* Sc5YS6 in C2/m: DFT-r2SCAN (remark: metallic, and in good metals electrons carry most of the heat) B/G 1.84, longitudinal sound velocity vL 6.86 km s⁻¹, vt 3.85 km s⁻¹, average speed of sound 4.29 km s⁻¹, Debye temperature 485 K, minimum lattice thermal conductivity 1.2 W/(m K)
* zinc(II) sulfate (ZnSO4) in Cmcm, (110) slab, terminated by half a plane of Zn, with O beneath, from the bulk band edges: DFT-HSE06 VBM depth below vacuum 8.51 eV
* CdNa2SiS3Te in Cm: DFT-r2SCAN (remark: doubtful) mh* (harmonic average over directions) 0.992 m₀
* stannite InZn2CuS4, Al incorporated on the Zn sublattice: r2SCAN with HSE06 band edges (+/0) charge transition level above the VBM 2.02 eV, donor ionization energy (+/0) 0.03 eV
* MnAgTe2 in P21/m: r2SCAN+rVV10 maximum ρλ over the transport axes 42.1 ×10⁻¹⁶ Ω m², transport spin polarization 100 %
* Ru5MoY2B2 in P4/mbm: DFT-r2SCAN Y 4d PDOS at EF (states/eV/Y atom) 0.28, Mo 4d PDOS at EF (states/eV/Mo atom) 0.54, Ru 4d PDOS at EF (states/eV/Ru atom) 0.57, B 2p PDOS at EF (states/eV/B atom) 0.23
* BiSc6P2Se3 in C2/m: DFT-r2SCAN electronic density of states at the Fermi level N(EF) 0.37 per eV per atom
* Mo2CaBaO8 in I-4: PET-OMAD-S (machine-learned potential) average volume per atom 14.6 Å3/atom
* InRb5Br6 in C2/m: DFT-HSE06 calculated energy band gap 4.39 eV
* Ga3Zn2La in P6/mmm: DFT-HSE06 lowest ω_opt(Γ) (< 0 if imaginary) 45.95 cm-1
* Ni2ScCaAs2 in P63/mmc: DFT-r2SCAN avg. Im ε_inter for λ from 800 to 2500 nm 8.2
* MoV2S6 in P3m1: r2SCAN+rVV10 average volume per atom 17.7 Å3/atom
* LaZr3 in Pmm2: DFT (LDA) (remark: doubtful: it includes the strain energy of another functional's geometry) heat of formation 0.18 eV per atom
* Al3InB2As6 in P1: evGW@r2SCAN calculated largest Eg near the Fermi energy 0.667 eV, calculated HOMO-LUMO energy gap ΔEHL 0.667 eV
* MnPbBaS3 in Cmcm: r2SCAN+rVV10 total magnetic moment per atom 0.00 μ_B/atom
* Tl3NbSe4 in I-43m: DFT-r2SCAN (remark: signs depend on the cell's orientation) SHG coefficient d14 18.3 pm/V